When V2O3 (R-3c) is measured, a = 4.952, c = 14.003 Å (corundum, single crystal, metallic phase) and the density is 4.87 g/cm³ (293 K).
Q: What does DFT-r2SCAN give for corundum-type vanadium sesquioxide in R3̄c, No. 167?
A: The unit-cell edge length a is 4.981 angstrom, the lattice parameter c is 14.04 angstrom, the ρ is 4.950 g/cm³, the average nearest-neighbour interatomic distance is 1.974 angstrom, the minimum first-shell distance around V is 1.974 angstrom and the first-shell V bond distance (max.) is 2.068 angstrom.

Q: What does DFT-r2SCAN give for NbCo5 in F-43m?
A: The compression modulus is 205 GPa.